First-principles data

wurtzite GaN (space group P63mc), C on Ga's site next to Ge on Ga's site by DFT-r2SCAN => binding energy Eb ((C_{Ga}–Ge_{Ga})^2+ formed from C_{Ga}^+ + Ge_{Ga}^+, > 0 is attractive) -0.14 eV
monoclinic HfO2 (space group P21/c), N on O's site next to Nb on Hf's site by DFT-HSE06 => binding energy Eb ((N_{O}–Nb_{Hf})^5+ formed from N_{O}^4+ + Nb_{Hf}^+, > 0 is attractive) -0.80 eV, binding energy Eb ((N_{O}–Nb_{Hf})^3+ formed from N_{O}^2+ + Nb_{Hf}^+, > 0 is attractive) -0.40 eV, binding energy Eb ((N_{O}–Nb_{Hf})^0 formed from N_{O}^- + Nb_{Hf}^+, > 0 is attractive) 0.71 eV, binding energy Eb ((N_{O}–Nb_{Hf})^- formed from N_{O}^- + Nb_{Hf}^0, > 0 is attractive) 0.14 eV, binding energy Eb ((N_{O}–Nb_{Hf})^2- formed from N_{O}^- + Nb_{Hf}^-, > 0 is attractive) -0.23 eV
molybdenite (moly disulfide) (space group P6_3/mmc), Ta–O defect pair (Ta_{Mo}–O_{S}) by DFT-r2SCAN => binding energy Eb ((O_{S}–Ta_{Mo})^- formed from O_{S}^0 + Ta_{Mo}^-, > 0 is attractive) 0.27 eV
hexagonal boron nitride, nitrogen–boron divacancy (Vac_{N}–Vac_{B}) by DFT-HSE06 (remark: the host may rearrange around v_B–v_N(+2); v_B can rearrange into a lower defect) => binding energy Eb ((Vac_{B}–Vac_{N})^2+ formed from Vac_{B}^0 + Vac_{N}^+ + h⁺, > 0 is attractive) 3.79 eV
cubic scandium sesquioxide, Si–N defect pair (Si_{Sc}–N_{O}) by DFT-HSE06 => binding energy Eb ((N_{O}–Si_{Sc})^5+ formed from N_{O}^4+ + Si_{Sc}^+, > 0 is attractive) 0.44 eV, binding energy Eb ((N_{O}–Si_{Sc})^4+ formed from N_{O}^3+ + Si_{Sc}^+, > 0 is attractive) 1.12 eV, binding energy Eb ((N_{O}–Si_{Sc})^3+ formed from N_{O}^2+ + Si_{Sc}^+, > 0 is attractive) 0.78 eV, binding energy Eb ((N_{O}–Si_{Sc})^2+ formed from N_{O}^+ + Si_{Sc}^+, > 0 is attractive) 0.79 eV, binding energy Eb ((N_{O}–Si_{Sc})^+ formed from N_{O}^0 + Si_{Sc}^+, > 0 is attractive) 0.70 eV, binding energy Eb ((N_{O}–Si_{Sc})^0 formed from N_{O}^- + Si_{Sc}^+, > 0 is attractive) 0.76 eV
cubic diindium trioxide, vacancy–F defect pair (Vac_{In}–F_{O}) by DFT-HSE06 (remark: the host may rearrange around F_O–v_In(+2); v_In(+2) can rearrange into a lower defect; the host may rearrange around v_In(+2)) => binding energy Eb (Fermi level at the host's own trapped hole's level, > 0 is attractive) 0.15 eV
magnesium monoxide (MgO) (space group Fm-3m), Li–Ga defect pair (Li_{Mg}–Ga_{Mg}) by DFT-HSE06 => binding energy Eb ((Ga_{Mg}–Li_{Mg})^+ formed from Ga_{Mg}^+ + Li_{Mg}^0, > 0 is attractive) 0.13 eV, binding energy Eb ((Ga_{Mg}–Li_{Mg})^0 formed from Ga_{Mg}^+ + Li_{Mg}^-, > 0 is attractive) 0.46 eV, binding energy Eb ((Ga_{Mg}–Li_{Mg})^2- formed from Ga_{Mg}^- + Li_{Mg}^-, > 0 is attractive) -0.37 eV
4H-carborundum (space group P6_3mc), H–Al defect pair (H_{i}–Al_{Si}) by DFT-HSE06 => binding energy Eb (EF at the VBM, > 0 is attractive) 1.08 eV, binding energy Eb (EF at midgap, > 0 is attractive) 1.24 eV, binding energy Eb (EF at the CBM, > 0 is attractive) -0.39 eV, binding energy Eb (neutral defects, > 0 is attractive) 3.42 eV
cubic zinc monoselenide, H–In defect pair (H_{i}–In_{Zn}) by DFT-HSE06 => binding energy Eb (EF at the VBM, > 0 is attractive) -0.50 eV, binding energy Eb (EF at midgap, > 0 is attractive) -0.20 eV, binding energy Eb (EF at the CBM, > 0 is attractive) 0.81 eV, binding energy Eb (neutral defects, > 0 is attractive) 2.02 eV
diamond-cubic Ge (space group Fd-3m), N on Ge's site next to Si on Ge's site by DFT-HSE06 => binding energy Eb (EF at the VBM, > 0 is attractive) 0.11 eV, binding energy Eb (EF at midgap, > 0 is attractive) 0.40 eV, binding energy Eb (EF at the CBM, > 0 is attractive) 0.40 eV, binding energy Eb (neutral defects, > 0 is attractive) 0.33 eV
alpha-quartz silicon(IV) oxide (space group P3_221), Mg–As defect pair (Mg_{Si}–As_{Si}) by DFT-HSE06 (remark: the host may rearrange around As_Si–Mg_Si(+2); the host may rearrange around Mg_Si(+1); a lower state of Mg_Si(+1) may be missing) => binding energy Eb ((As_{Si}–Mg_{Si})^2+ formed from As_{Si}^+ + Mg_{Si}^+, > 0 is attractive) 0.43 eV
beta-Ga2O3 (space group C2/m), C on O's site next to Mg on Ga's site by DFT-HSE06 (remark: C_O–Mg_Ga(+5) has rearranged away from the named sites; C_O–Mg_Ga(+5) may not be converged; the host may rearrange around C_O–Mg_Ga(+5); C_O(+5) may not be converged) => binding energy Eb ((C_{O}–Mg_{Ga})^5+ formed from C_{O}^5+ + Mg_{Ga}^0, > 0 is attractive) 3.95 eV
monoclinic zirconium(IV) oxide (space group P2_1/c), Ge–Cl defect pair (Ge_{Zr}–Cl_{O}) by DFT-HSE06 => binding energy Eb (EF at midgap, > 0 is attractive) 1.30 eV, binding energy Eb (neutral defects, > 0 is attractive) 2.04 eV
hafnium zirconate (HfZrO4) (space group Pc), Sc–Al defect pair (Sc_{Hf}–Al_{Zr}), modeled as an ordered alloy by DFT-HSE06 (remark: Al_Zr–Sc_Hf can rearrange into a lower defect) => binding energy Eb (EF at midgap, > 0 is attractive) -0.07 eV, binding energy Eb (EF at the CBM, > 0 is attractive) -0.07 eV
wurtzite zinc monoxide, S–Cl defect pair (S_{O}–Cl_{O}) by DFT-r2SCAN => binding energy Eb ((Cl_{O}–S_{O})^+ formed from Cl_{O}^+ + S_{O}^0, > 0 is attractive) -0.05 eV
hexagonal lanthanum sesquioxide, H–vacancy defect pair (H_{i}–Vac_{O}) by DFT-r2SCAN => binding energy Eb ((Vac_{O}–H_{i})^3+ formed from Vac_{O}^2+ + H_{i}^+, > 0 is attractive) -0.37 eV, binding energy Eb ((Vac_{O}–H_{i})^3- formed from Vac_{O}^2- + H_{i}^-, > 0 is attractive) 0.18 eV
zincblende indium monophosphide, vacancy–O defect pair (Vac_{P}–O_{P}) by DFT-r2SCAN (remark: the host may rearrange around O_P–v_P(+2)) => binding energy Eb ((O_{P}–Vac_{P})^2+ formed from O_{P}^+ + Vac_{P}^+, > 0 is attractive) 0.05 eV
alpha-quartz germanium(IV) oxide, Y–N defect pair (Y_{Ge}–N_{O}) by PBE0 (remark: N_O–Y_Ge can rearrange into a lower defect; Y_Ge can rearrange into a lower defect) => binding energy Eb ((N_{O}–Y_{Ge})^0 formed from N_{O}^0 + Y_{Ge}^0, > 0 is attractive) 1.23 eV, binding energy Eb ((N_{O}–Y_{Ge})^- formed from N_{O}^0 + Y_{Ge}^-, > 0 is attractive) -0.47 eV, binding energy Eb ((N_{O}–Y_{Ge})^2- formed from N_{O}^- + Y_{Ge}^-, > 0 is attractive) -0.59 eV
alpha-aluminum(III) oxide (space group R-3c), N–Cl defect pair (N_{O}–Cl_{O}) by DFT-r2SCAN (remark: Cl_O–N_O(+4) may not be converged; the host may rearrange around Cl_O–N_O(+4)) => binding energy Eb ((Cl_{O}–N_{O})^4+ formed from Cl_{O}^+ + N_{O}^3+, > 0 is attractive) -0.48 eV
InGaZnO4 (space group P2/m), N on O's site next to N on O's site, an ordered alloy by PBE0 (remark: N_O–N_O(+3) may not be converged; the host may rearrange around N_O(+3); N_O(+3) may not be converged) => binding energy Eb ((N_{O}–N_{O})^3+ formed from N_{O}^0 + N_{O}^3+, > 0 is attractive) 3.36 eV
zinc-blende SiGe (space group F-43m), As on Si's site next to a vacancy of Si, an ordered alloy by DFT-HSE06 (remark: As_Si–v_Si(-1) can rearrange into a lower defect) => binding energy Eb ((As_{Si}–Vac_{Si})^- formed from As_{Si}^+ + Vac_{Si}^2-, > 0 is attractive) 0.77 eV
disilicon dinitride oxide (Si2N2O) (space group Cmc2_1), H–vacancy defect pair (H_{i}–Vac_{N}) by DFT-r2SCAN (remark: v_N–H_i can rearrange into a lower defect; v_N can rearrange into a lower defect) => binding energy Eb ((Vac_{N}–H_{i})^2+ formed from Vac_{N}^+ + H_{i}^+, > 0 is attractive) -0.16 eV, binding energy Eb ((Vac_{N}–H_{i})^2- formed from Vac_{N}^- + H_{i}^-, > 0 is attractive) 0.39 eV
rutile (titanium(IV) oxide), H–H defect pair (H_{i}–H_{i}) by DFT-HSE06 (remark: sensitive to the host's soft mode) => binding energy Eb ((H_{i}–H_{i})^2+ formed from H_{i}^+ + H_{i}^+, > 0 is attractive) 0.01 eV, binding energy Eb ((H_{i}–H_{i})^0 formed from H_{i}^0 + H_{i}^0, > 0 is attractive) 0.03 eV
diamond cubic elemental silicon (space group Fd-3m), Pt–As defect pair (Pt_{Si}–As_{Si}) by DFT-HSE06 => binding energy Eb (EF at the VBM, > 0 is attractive) 0.08 eV, binding energy Eb (EF at midgap, > 0 is attractive) 0.52 eV, binding energy Eb (EF at the CBM, > 0 is attractive) 0.90 eV, binding energy Eb (neutral defects, > 0 is attractive) 1.06 eV
wurtzite aluminium nitride (space group P6_3mc), Be–B defect pair (Be_{Al}–B_{Al}) by DFT-r2SCAN => binding energy Eb ((B_{Al}–Be_{Al})^0 formed from B_{Al}^0 + Be_{Al}^0, > 0 is attractive) 0.46 eV, binding energy Eb ((B_{Al}–Be_{Al})^- formed from B_{Al}^0 + Be_{Al}^-, > 0 is attractive) 0.00 eV
rhombohedral lanthanum aluminium oxide (space group R-3c), H–F defect pair (H_{i}–F_{O}) by DFT-HSE06 => binding energy Eb ((F_{O}–H_{i})^2+ formed from F_{O}^+ + H_{i}^+, > 0 is attractive) -0.07 eV
beta-Si3N4 (space group P63/m), Ti on Si's site next to a vacancy of N by DFT-r2SCAN => binding energy Eb ((Ti_{Si}–Vac_{N})^3+ formed from Ti_{Si}^0 + Vac_{N}^3+, > 0 is attractive) 0.55 eV, binding energy Eb ((Ti_{Si}–Vac_{N})^+ formed from Ti_{Si}^0 + Vac_{N}^+, > 0 is attractive) 1.02 eV, binding energy Eb ((Ti_{Si}–Vac_{N})^0 formed from Ti_{Si}^0 + Vac_{N}^0, > 0 is attractive) 1.91 eV, binding energy Eb ((Ti_{Si}–Vac_{N})^- formed from Ti_{Si}^0 + Vac_{N}^-, > 0 is attractive) 2.10 eV, binding energy Eb ((Ti_{Si}–Vac_{N})^2- formed from Ti_{Si}^- + Vac_{N}^-, > 0 is attractive) 1.87 eV, binding energy Eb ((Ti_{Si}–Vac_{N})^3- formed from Ti_{Si}^- + Vac_{N}^2-, > 0 is attractive) 1.36 eV
zincblende zinc telluride, vacancy–Cl defect pair (Vac_{Zn}–Cl_{Te}) by DFT-r2SCAN => binding energy Eb ((Cl_{Te}–Vac_{Zn})^- formed from Cl_{Te}^+ + Vac_{Zn}^2-, > 0 is attractive) 1.15 eV
3C-gallium monophosphide, Te–N defect pair (Te_{P}–N_{P}) by DFT-HSE06 (remark: the host may rearrange around N_P–Te_P(-1)) => binding energy Eb ((N_{P}–Te_{P})^- formed from N_{P}^0 + Te_{P}^+ + 2 e⁻, > 0 is attractive) 0.76 eV
CuAu-I ordered InGaAs2 (space group P-4m2), Zn–Zn defect pair (Zn_{Ga}–Zn_{Ga}), modeled as an ordered alloy by DFT-r2SCAN => binding energy Eb ((Zn_{Ga}–Zn_{Ga})^2- formed from Zn_{Ga}^- + Zn_{Ga}^-, > 0 is attractive) -0.28 eV
cuprite red copper oxide, H–Cl defect pair (H_{i}–Cl_{O}) by DFT-HSE06 => binding energy Eb (EF at the VBM, > 0 is attractive) 0.14 eV, binding energy Eb (EF at midgap, > 0 is attractive) 1.28 eV, binding energy Eb (neutral defects, > 0 is attractive) 1.66 eV
hafnon (hafnium(IV) silicate), N–B defect pair (N_{O}–B_{Si}) by DFT-HSE06 (remark: B_Si–N_O(+1) has rearranged away from the named sites) => binding energy Eb ((B_{Si}–N_{O})^+ formed from B_{Si}^0 + N_{O}^+, > 0 is attractive) 2.98 eV